DFT results

## Rb2PtNp3O12 [R-3m]
r2SCAN+U results
ΔHf: -2.4 eV/atom

## Ni₂P₂Sr [I4/mmm, #139]
PET-OMat-S (machine-learned potential) results
ΔHf: -0.8 eV/atom